[AMSET (r2SCAN's bands fitted to HSE06's, with spin-orbit coupling)] rhombohedral MgCdSn2O6 [R3, no. 146], temperature: 300, bands: hse06, carriers: electrons, doping: 19: μ_e (AMSET, 300 K) = 197 cm²/Vs, electron mobility μ_e at 300 K along the second-highest-mobility axis (AMSET) = 206 cm²/Vs, relative contribution of polar optical phonons to electron scattering in the pure crystal at 300 K = 95 %, inverse electron lifetime due to polar phonons in the impurity-free crystal at 300 K = 30.8 per ps, electron drift mobility μ computed using AMSET at a carrier density of 10¹⁹ cm⁻³ and 300 K = 146 cm²/Vs, electrical conductivity at an electron concentration of 10¹⁹ cm⁻³ and 300 K (AMSET) = 233 S/cm
[AMSET without the carriers' screening of phonons (r2SCAN's bands fitted to HSE06's, with spin-orbit coupling)] cubic Sr3Hg3Sb4 [I-43d, no. 220], temperature: 300, bands: hse06, carriers: electrons, doping: 19: μ_e (AMSET, 300 K) = 665 cm²/Vs, electron mobility μ_e at 300 K along the second-highest-mobility axis (AMSET) = 665 cm²/Vs, relative contribution of polar optical phonons to electron scattering in the pure crystal at 300 K = 98 %, inverse electron lifetime due to polar phonons in the impurity-free crystal at 300 K = 16.1 per ps, electron drift mobility μ computed using AMSET at a carrier density of 10¹⁹ cm⁻³ and 300 K = 556 cm²/Vs, electrical conductivity at an electron concentration of 10¹⁹ cm⁻³ and 300 K (AMSET) = 891 S/cm
[AMSET without the carriers' screening of phonons (r2SCAN's bands fitted to HSE06's, without spin-orbit coupling)] KTl3Te2SeS [P21], temperature: 300, bands: hse06, carriers: electrons, doping: 19: μ_e (AMSET, 300 K) = 68 cm²/Vs, electron mobility μ_e at 300 K along the second-highest-mobility axis (AMSET) = 50 cm²/Vs, relative contribution of polar optical phonons to electron scattering in the pure crystal at 300 K = 99 %, inverse electron lifetime due to polar phonons in the impurity-free crystal at 300 K = 79.7 per ps, electron drift mobility μ computed using AMSET at a carrier density of 10¹⁹ cm⁻³ and 300 K = 59 cm²/Vs, electrical conductivity at an electron concentration of 10¹⁹ cm⁻³ and 300 K (AMSET) = 95 S/cm